Ni3Hf/a-HfO2 interface by DFT (r2SCAN) (remark: a learned potential made the glass) -> separated-electrode WF 3.96 eV, W_sep (unrelaxed) 2.76 J/m2
orthorhombic Cr3KF9 (Amm2) by hybrid DFT (HSE06) -> calculated E_g (one spin channel) 8.79 eV
cubic Cu10Si3 (P-43m) by DFT (r2SCAN) -> hyperbolic bandwidth 0.00 eV, C*_ab 5, L* value 86, a* value 0.00, colour coordinate b* 5, plasma energy (minimum over polarisation directions) 3.36 eV
La4AgGeO (Cmcm) by DFT (r2SCAN) -> La 5d orbital occupancy per atom 2.0, E_F-referenced center of mass of the occupied La 5d partial DOS -1.86 eV, La 4f orbital occupancy per atom 0.2, E_F-referenced center of mass of the occupied La 4f partial DOS -2.26 eV, Ag 4d orbital occupancy per atom 9.7, E_F-referenced center of mass of the occupied Ag 4d partial DOS -5.17 eV
triclinic Re3CoLa5O16 (P-1) by r2SCAN+U -> average Bader charge of La 2.20 e, average Bader charge of Co 1.40 e, average Bader charge of Re 2.44 e, average Bader charge of O -1.23 e
Ti6InBi (Pm-3) by DFT (r2SCAN) -> mean density of states in a window of roughly ±0.2 eV centred on E_F 1.590 states/eV per atom, G_Hill 28.10 GPa, Hill Young's modulus E_H 77.98 GPa, elastic constant C11 208.2 GPa, elastic constant C12 69.12 GPa, elastic constant C44 13.70 GPa
triclinic Bi2Ba3O6 (P-1), positive charge carriers (holes) by r2SCAN + SOC (remark: The holes are so heavy that they may hop rather than move in bands, which the calculation assumes) -> maximum power factor per unit relaxation time (PF/τ) at 300 K 3.3 ×10¹⁰ W/(m K² s)
Sr5Al6 (P-6m2) by DFT (r2SCAN) -> interband ε_2 at 0.5 eV 51, interband ε_2 at 0.75 eV 34, interband ε_2 at 1 eV 32, interband ε_2 at 1.25 eV 23, interband ε_2 at 1.5 eV 20, interband ε_2 at 2 eV 17
Sc4GeAs2P (P2/m) by DFT (r2SCAN) -> As 4s orbital occupancy per atom 1.6, E_F-referenced center of mass of the occupied As 4s partial DOS -10.42 eV, As 4p orbital occupancy per atom 4.0, E_F-referenced center of mass of the occupied As 4p partial DOS -2.31 eV, P 3p orbital occupancy per atom 4.1, E_F-referenced center of mass of the occupied P 3p partial DOS -2.38 eV
monoclinic AgSbCl6 (C2/m) by r2SCAN+rVV10 -> calculated smallest direct gap including spin–orbit coupling (SOC) 1.24 eV
monoclinic ScYLa2Se6 (P21/c), at 600 K by r2SCAN+rVV10 -> lattice contribution to the thermal conductivity along a within one grain of size 100 nm 0.64 W/mK, κ_L along b in a single 100 nm grain 0.85 W/mK, lattice contribution to the thermal conductivity along c within one grain of size 100 nm 0.75 W/mK
triclinic CuWO4 (copper tungstate) (P-1) by DFT (r2SCAN) -> root-mean-square displacement of copper atoms along a at 298 K 0.096 Å, √⟨u_b²⟩ of Cu at 298 K 0.078 Å, √⟨u_c²⟩ of Cu at 298 K 0.077 Å, root-mean-square displacement of tungsten atoms along a at 298 K 0.075 Å, √⟨u_b²⟩ of W at 298 K 0.071 Å, √⟨u_c²⟩ of W at 298 K 0.067 Å
hexagonal NiCrAs (P-62m) by DFT (PBEsol) -> EPC constant λ for minority-spin electrons 0.19, λ_tr (minority spin) 0.18
trigonal Zr2N (P-3m1) by DFT (r2SCAN) -> ħω_p (intraband, unscreened) 3.45 eV, lowest bulk plasmon energy 15.67 eV, opaque-surface solar absorptance α_sol 49 %, visible light transmittance of a 10 nm film 29 %, width of the energy range where the principal components of Re ε differ in sign 0.00 eV, average imaginary part of the interband relative permittivity (800–2500 nm) 24
monoclinic In4Au4TeSe7 (Pm) by DFT (PBEsol) -> electron effective mass 0.33 m_0
Zn7Ga (Fm-3m) by DFT (r2SCAN) -> Re(ε) at 633 nm -36, optical dielectric constant (imaginary part, 633 nm) 5.6